Calculated properties

InAlPSb (space group P3m1)
functional: MACE-MPA-0 (machine-learned potential)
unit cell volume: 112.4 Å³
number of atoms in the cell: 4

trigonal Ti$_{3}$PdPt$_{2}$Ge$_{3}$ (space group P3m1, No. 156)
functional: r²SCAN+rVV10
unit cell volume (9 atoms): 155.6 Å³